Calculated properties

When the BaGa4O7(0001) surface (P63/m, hexagonal) (outermost layer BaO, subsurface Ga, from the bulk band edges) is calculated with HSE, the surface electron affinity is 0.43 eV. When the (100) surface of Ba2MgS2I2 (I4/mmm) (9.9 Å film) is calculated with TM, the surface electron affinity is 2.39 eV. We ran r²SCAN on the Sr2CuO3(101) surface (Immm, orthorhombic) (outermost layer Sr, subsurface O, from the bulk band edges) (remark: The ionisation energy lies outside the usual range, so it may be wrong) and found that its surface electron affinity is 0.54 eV. When the (001) surface of LuAlO3 (Pnma) (7.6 Å film) is calculated with GGA-PBEsol, the surface electron affinity is 2.85 eV. When the ordered PbS0.8Se0.2(100) surface (I4/m, tetragonal) (d_slab = 9.4 Å) is calculated with AM05, the surface electron affinity is 3.38 eV. We ran HSE on the α-Ga4GeO8(20-1) surface (outermost layer O, subsurface Ga, from the bulk band edges) and found that its surface electron affinity is 5.85 eV. We ran r²SCAN on the (1-11) surface of InGeTaS5 (P-1) (ending in S over 2 S, from the bulk band edges) and found that its surface electron affinity is 5.38 eV. We ran HSE on the (100) surface of Co4SnS8 (F-43m) (ending in 2 S over 2 Co, from the bulk band edges) and found that its surface electron affinity is 4.92 eV. We ran r²SCAN on the Lu2Si2O7(001) surface (P43212, tetragonal) (outermost layer half a layer of Lu2Si2O2, subsurface O, O, O, O, O, Lu2Si2O2, O, O, O, O, O, Lu2Si2O2, O, O, O, O, O and Lu2Si2O2, from the bulk band edges) and found that its surface electron affinity is 0.63 eV. When the (100) surface of In3(PO4)2 (I-43d) (ending in 0.5 In (out of 3 In) over half a plane of O, P, 2 O, 2.5 In (out of 3 In) and 2 O, from the bulk band edges) is calculated with r²SCAN, the surface electron affinity is 2.91 eV. When the TbBi2O4Br(114) surface (P4/mmm, tetragonal) (outermost layer BiO2, subsurface TbBr, from the bulk band edges) is calculated with r²SCAN (remark: 4f levels left out), the surface electron affinity is 3.90 eV. We ran HSE on the BaPtO3(11-20) surface (P63mc, hexagonal) (outermost layer O, subsurface BaPtO, from the bulk band edges) and found that its surface electron affinity is 2.46 eV. We ran HSE on the Mg5Ni3O8(01-12) surface (R-3m, rhombohedral) (outermost layer Mg3NiO4, subsurface Mg2Ni2O4, from the bulk band edges) and found that its surface electron affinity is 0.36 eV. We ran r²SCAN on the BiScO4(311) surface (Cmmm, orthorhombic) (outermost layer O, subsurface O and BiSc, from the bulk band edges) and found that its surface electron affinity is 5.68 eV. We ran r²SCAN on the RbMnVCl6(11-20) surface (P312, trigonal) (d_slab = 9.5 Å) (remark: doubtful: the cells may differ in a second way, such as a distortion that only some of them made, so their differences needn't come from the stated change) and found that its surface electron affinity is 5.79 eV. We ran r²SCAN+U on the BaMoOF4(001) surface (Pbcm, orthorhombic) (outermost layer F, subsurface BaMoF2, from the bulk band edges) and found that its surface electron affinity is 4.39 eV. We ran r²SCAN+rVV10 on the ordered Hg0.5Cd0.5Se(30-1) surface (Cm, monoclinic) (outermost layer HgCdSe2, subsurface HgCdSe2, from the bulk band edges) and found that its surface electron affinity is 5.58 eV. When the (100) surface of CoCr2Se4 (C2/m) (ending in Cr over Se, from the bulk band edges) is calculated with r²SCAN, the surface electron affinity is 5.96 eV. When the ordered Cd0.8Hg0.2Se0.2Te0.8(010) surface (Cm, monoclinic) (d_slab = 9.1 Å) is calculated with r²SCAN, the surface electron affinity is 3.97 eV. We ran r²SCAN+rVV10 on the KLi2(OH)3(100) surface (P21/m, monoclinic) (outermost layer H, subsurface O, from the bulk band edges) and found that its surface electron affinity is -0.55 eV. We ran rVV10 on a sheet of UB2O6 (C2) (1 layer) and found that its surface electron affinity is 5.73 eV. We ran r²SCAN+U on the Ni2Ge3O8(110) surface (C2/m, monoclinic) (outermost layer O, subsurface O and Ni, from the bulk band edges) and found that its surface electron affinity is 4.45 eV.